| compound | symmetry | method | result |
|---|---|---|---|
| (H₃O)Cr(H₅O₂)F₅·2H₂O | Pc | r2SCAN+U+rVV10 | d_NN(O–H) 0.98 Å; d_NN(H–F) 1.52 Å; d_NN(Cr–F) 1.89 Å |
| La₆Fe₉Al₅ | I4/mcm | r2SCAN meta-GGA | shortest Fe–Fe distance 2.45 Å; d_NN(Fe–Al) 2.57 Å; d_NN(La–Fe) 3.20 Å; d_NN(La–Al) 3.33 Å |
| Ti₂NbMo | Cmcm | r2SCAN meta-GGA | d_NN(Ti–Mo) 2.63 Å; d_NN(Nb–Mo) 2.84 Å |
| BaPdGa | C2/m | r2SCAN meta-GGA | d_NN(Pd–Ga) 2.48 Å; d_NN(Ba–Pd) 3.15 Å |
| Ba₅Pt₂AlO₁₁ | Pnma | r2SCAN meta-GGA | d_NN(Al–O) 1.73 Å; d_NN(Pt–O) 1.95 Å; d_NN(Ba–O) 2.52 Å |
| Ag2NiGaF7 | Imma | r2SCAN+U | d_NN(Ga–F) 1.88 Å; d_NN(Ni–F) 1.98 Å; d_NN(Ag–F) 2.37 Å |
| SrSiH₆ | R3̄m | r2SCAN meta-GGA | d_NN(Si–H) 1.59 Å; d_NN(Sr–H) 2.51 Å |
| Mg4Rh2Ag3 | P-3m1 | r2SCAN meta-GGA | d_NN(Mg–Rh) 2.72 Å; d_NN(Mg–Ag) 2.73 Å |
| Ba₂BiCu₄O₈ | Cmmm | r2SCAN meta-GGA | d_NN(Cu–O) 1.81 Å; d_NN(Bi–O) 2.49 Å; d_NN(Ba–O) 2.77 Å |
| PrFe2Ga8 | Pbam | r2SCAN meta-GGA | d_NN(Fe–Ga) 2.33 Å; shortest Ga–Ga distance 2.63 Å; d_NN(Pr–Ga) 3.11 Å |
| CaRh4In3 | P4/mmm | r2SCAN meta-GGA | d_NN(Rh–In) 2.75 Å; d_NN(Ca–Rh) 2.86 Å |
| ordered Sr₀.₂₅Ca₀.₇₅MgSi₂O₆ | P2 | r2SCAN meta-GGA | d_NN(Si–O) 1.59 Å; d_NN(Mg–O) 2.04 Å; d_NN(Ca–O) 2.34 Å; d_NN(Sr–O) 2.46 Å |
| La6N5 | C2/m | r2SCAN meta-GGA | d_NN(La–N) 2.47 Å |
| Rb₂NaBO₃ | C2 | r2SCAN meta-GGA | d_NN(B–O) 1.39 Å; d_NN(Na–O) 2.28 Å; d_NN(Rb–O) 2.65 Å |
| Hf₂V₃Fe | R3̄m | r2SCAN meta-GGA | d_NN(V–Fe) 2.51 Å; d_NN(Hf–V) 2.93 Å |
| ZnVSF₅ | P1̄ | r2SCAN+U | d_NN(V–F) 1.83 Å; d_NN(Zn–F) 1.96 Å; shortest S–S distance 1.99 Å |
| Ti₃Cu₄Sn₄ | Immm | r2SCAN meta-GGA | d_NN(Cu–Sn) 2.51 Å; d_NN(Ti–Sn) 2.88 Å |
| La₄Mg₃Co | P4/mmm | r2SCAN meta-GGA | d_NN(La–Co) 3.14 Å; d_NN(La–Mg) 3.44 Å |
| Zr₃BP | Cmcm | r2SCAN meta-GGA | d_NN(Zr–B) 2.35 Å; d_NN(Zr–P) 2.69 Å |
| Cs₃B₃Se₁₀ | P1̄ | r2SCAN+rVV10 | d_NN(B–Se) 2.04 Å; d_NN(Cs–Se) 3.58 Å |
| V₅W₂Cr | I4/mmm | r2SCAN meta-GGA | d_NN(V–Cr) 2.58 Å; shortest V–V distance 2.58 Å; d_NN(V–W) 2.63 Å |
| Au₂Sb₃Xe₂F₁₉ | P1̄ | r2SCAN+rVV10 | d_NN(Sb–F) 1.87 Å; d_NN(Au–F) 2.05 Å; d_NN(Au–Xe) 2.62 Å |
| Mn2Ga2S5 | P-3m1 | r2SCAN+rVV10 | d_NN(Ga–S) 2.19 Å; d_NN(Mn–S) 2.51 Å |
| RaPb2S3 | Immm | r2SCAN+rVV10 | d_NN(Pb–S) 2.94 Å; d_NN(Ra–S) 3.10 Å |